| Compound | Space group | System | Method | Remark | Result |
|---|---|---|---|---|---|
| MnGa2 | P4/mmm | - | DFT-r2SCAN | - | pressure dependence ∂νi/∂P of the highest-frequency vibration 6.7 cm-1/GPa; γi of the highest-frequency mode 1.83; minimum phonon Gruneisen parameter with a low-frequency cutoff of 50 cm-1 1.3; volumetric elastic modulus 81 GPa |
| amorphous Hf33.33O66.67 | - | point defect C_Hf | DFT-HSE06 | this method missed its lab check; a learned potential made the glass; only 3 of 6 sites gave a value | site-to-site standard deviation of the vertical transition level (-1 → -2) relative to the valence band maximum 0.58 eV |
| Mg2ZnSeS2 | Cmc21 | point defect N_S | r2SCAN with HSE06 band edges | - | luminescence band width at 300 K for capture of an electron by the defect with charge 0 0.44 eV |
| NdOBr | P4/nmm | - | DFT-r2SCAN | - | εs 11.8 |
| P-4m2 AlInAs2(001) [zincblende (100)] on Pnma CaH2(001) | - | - | r2SCAN+rVV10 | - | W_sep 1.11 J/m²; smallest cross-interface atomic separation 1.96 Å; interface dipole (ID) 1.73 eV |
| In2Ga3As2Sb3 | Imm2 | - | DFT-PBEsol | - | E_form -0.13 eV/atom |
| Y2CoPdC | P4/mmm | - | DFT-r2SCAN | - | magnetic moment per atom 0.00 μB/atom |
| CuAu6In | P4/mmm | - | DFT-r2SCAN | - | shear modulus of elasticity 14.5 GPa; Young's modulus 42.0 GPa; Poisson coefficient 0.45; ρ_calc 16.3 g/cm^3; B 139 GPa; universal anisotropy index A^U 0.71 |
| K3BeH5 | I4/mcm | - | DFT-r2SCAN | - | average atomic basin volume of potassium from Bader analysis 21.6 Å3; average atomic basin volume of beryllium from Bader analysis 2.3 Å3; average atomic basin volume of hydrogen from Bader analysis 15.1 Å3 |
| Ba1.5Sr0.5SiO4 | Pnma | random alloy | DFT-r2SCAN | - | mixing energy 8.2 meV/atom; symmetric Margules parameter W 0.153 eV per shared site; ρ_calc 5.22 g/cm^3; unit-cell volume increase over the Vegard value 0.5 % |
| SrZrO3 | Imma | - | HSE06+BSE | - | Eb^exc of the direct-exciton ground state 0.637 eV; optical gap (lowest bright exciton) 4.816 eV; real part of the complex refractive index at 589 nm with excitonic effects 2.096 |
| CuCrTaO6 | P42nm | - | r2SCAN+U | - | average atomic basin volume of copper from Bader analysis 7.9 Å3; average atomic basin volume of chromium from Bader analysis 6.7 Å3; average atomic basin volume of tantalum from Bader analysis 8.9 Å3; average atomic basin volume of oxygen from Bader analysis 11.6 Å3 |